r2SCAN+rVV10 predicts that CsZr2Br9 (P2/c, no. 13) has a mean Bader basin volume (Cs) of 38.7 Å³, a mean Bader basin volume (Zr) of 12.8 Å³ and a mean Bader basin volume (Br) of 37.2 Å³.